NaMg<sub>4</sub>Os<sub>2</sub>H<sub>13</sub> [P6<sub>3</sub>/mmc, No. 194] by HSE06 -> calculated lowest direct bandgap 4.54 eV, calculated band gap with SOC 4.37 eV, calculated direct gap E<sub>g</sub>,dir with spin-orbit coupling included 4.37 eV